Computed values

Sr2Mg5Ga3 [#36]
functional: DFT-r2SCAN
E_above_hull: 42 meV/atom
atomisation energy per atom: 2.34 eV/atom
Fermi-level density of states: 0.41 per eV per atom
bare electronic specific heat coefficient γ: 9.7 mJ/(mol K²)
mass density: 3.42 g/cm^3

HfCoRhCu [#47]
functional: DFT-r2SCAN
E_above_hull: 86 meV/atom
atomisation energy per atom: 5.51 eV/atom
Fermi-level density of states: 0.39 per eV per atom
bare electronic specific heat coefficient γ: 3.64 mJ/(mol K²)
mass density: 12.11 g/cm^3
SOC-corrected formation energy: -0.406 eV/atom

CuMg14VO16 [#47]
functional: r2SCAN+U
E_above_hull: 58 meV/atom
Fermi-level density of states: 0.05 per eV per atom
bare electronic specific heat coefficient γ: 3.8 mJ/(mol K²)
mass density: 3.93 g/cm^3

Y3RuIn2 [Cmmm]
functional: DFT-r2SCAN
E_above_hull: 30 meV/atom
atomisation energy per atom: 4.44 eV/atom
Fermi-level density of states: 0.41 per eV per atom
bare electronic specific heat coefficient γ: 5.88 mJ/(mol K²)
mass density: 6.86 g/cm^3

Lu5Ir4Ge10 [#127]
functional: DFT-r2SCAN
E_above_hull: 0.0 meV/atom
atomisation energy per atom: 5.45 eV/atom
Fermi-level density of states: 0.33 per eV per atom
bare electronic specific heat coefficient γ: 14.8 mJ/(mol K²)
mass density: 11.2 g/cm^3
SOC-corrected formation energy: -0.761 eV/atom

Sc8As3PS4 [#166]
functional: DFT-r2SCAN
E_above_hull: 9 meV/atom
atomisation energy per atom: 5.40 eV/atom
Fermi-level density of states: 0.36 per eV per atom
bare electronic specific heat coefficient γ: 13.8 mJ/(mol K²)
mass density: 4.08 g/cm^3

Sc6N5 [#12]
functional: DFT-r2SCAN
E_above_hull: 0.0 meV/atom
atomisation energy per atom: 6.38 eV/atom
Fermi-level density of states: 0.20 per eV per atom
bare electronic specific heat coefficient γ: 5.2 mJ/(mol K²)
mass density: 4.09 g/cm^3

ZrTiSb2 [P21]
functional: DFT-r2SCAN
E_above_hull: 49 meV/atom
atomisation energy per atom: 4.51 eV/atom
Fermi-level density of states: 0.49 per eV per atom
bare electronic specific heat coefficient γ: 4.64 mJ/(mol K²)
mass density: 7.45 g/cm^3
SOC-corrected formation energy: -0.642 eV/atom

Y4MgGa12 [Im-3m]
functional: DFT-r2SCAN
E_above_hull: 46 meV/atom
atomisation energy per atom: 3.61 eV/atom
Fermi-level density of states: 0.43 per eV per atom
bare electronic specific heat coefficient γ: 17.3 mJ/(mol K²)
mass density: 6.12 g/cm^3

SrCuAu2 [#166]
functional: DFT-r2SCAN
E_above_hull: 98 meV/atom
atomisation energy per atom: 3.63 eV/atom
Fermi-level density of states: 0.25 per eV per atom
bare electronic specific heat coefficient γ: 2.36 mJ/(mol K²)
mass density: 9.99 g/cm^3
SOC-corrected formation energy: -0.498 eV/atom

BaAu6Ge [#166]
functional: DFT-r2SCAN
E_above_hull: 55 meV/atom
atomisation energy per atom: 3.63 eV/atom
Fermi-level density of states: 0.35 per eV per atom
bare electronic specific heat coefficient γ: 6.56 mJ/(mol K²)
mass density: 12.69 g/cm^3
SOC-corrected formation energy: -0.316 eV/atom

Pd5Pt5Zn2 [#12]
functional: DFT-r2SCAN
E_above_hull: 23 meV/atom
atomisation energy per atom: 4.57 eV/atom
Fermi-level density of states: 0.92 per eV per atom
bare electronic specific heat coefficient γ: 25.9 mJ/(mol K²)
mass density: 15.33 g/cm^3
SOC-corrected formation energy: -0.240 eV/atom